DFT results

compound, symmetry, case, theory, remark, result
Mo4Ge3Si5, P4/nmm, -, r2SCAN meta-GGA, -, density 7.34 g/cm³; energy above competing phases 34 meV/atom; cohesive energy 5.11 eV/atom; states at Fermi level 0.07 per eV per atom
Al3 O12 Pr3 V2, Ia-3d, -, r2SCAN meta-GGA, -, formation energy -3.29 eV per atom
Co1 O4 Te1, P2/m, at 300 K, r2SCAN+U+rVV10, -, lattice thermal conductivity within one 100 nm grain (a) 2.6 W/(m K); lattice thermal conductivity within one 100 nm grain (b) 19 W/(m K); lattice thermal conductivity within one 100 nm grain (c) 7.8 W/(m K)
O3 W1, P-42_1m, self-trapped electron, r2SCAN meta-GGA, "The perfect crystal gains by a distortion that a defect or a carrier set off in another calculation, so it is probably unstable at 0 K, and these numbers are for the undistorted form; no self-trapped carrier was found", trapping energy 0.00 eV
Ag4 Pd1 Zn15, P4/mmm, -, r2SCAN meta-GGA, -, mean Bader basin volume (Pd) 17.7 Å³; mean Bader basin volume (Ag) 17.6 Å³; mean Bader basin volume (Zn) 13.5 Å³
Ca1 Co2 N1 Si2, I4/mmm, -, r2SCAN meta-GGA, -, colour CIELAB (L*) 69; colour CIELAB (a*) 0.00; colour CIELAB (b*) 2; colour CIELAB (C*) 2
Li1 P1 Tc1, P4/nmm, -, r2SCAN meta-GGA, -, volume 15.3 Å³ per atom
ordered AgBr0.75Cl0.25, Pmmn, -, r2SCAN+rVV10, -, energy above hull 67 meV/atom; cohesive energy 2.73 eV/atom; density 5.42 g/cm³
ordered AlP0.5As0.5, P3m1, -2.4% biaxial strain in the (0001) plane, r2SCAN meta-GGA, -, volume 20.9 Å³ per atom
a-Ge25S34Se33Si8, -, -, r2SCAN+rVV10, a learned potential made the glass, harmonic heat capacity (500 K) 0.417 J/(g K); harmonic heat capacity (600 K) 0.422 J/(g K)
Ni1 O12 Sb3 Sr4, Im-3m, -, r2SCAN+U, -, mean interband ε2 from 800 to 2500 nm 0.62
Br5 P1 Sr4, C2/m, at 300 K, r2SCAN+rVV10, -, lattice thermal conductivity 1.2 W/(m K); isotopically pure lattice thermal conductivity 1.2 W/(m K); lattice thermal conductivity in 100 nm grains 0.97 W/(m K); lattice thermal diffusivity 1.0 mm²/s; isochoric heat capacity 1.16 MJ/(m³ K); heat capacity weighted anharmonic linewidth percent of frequency 2.5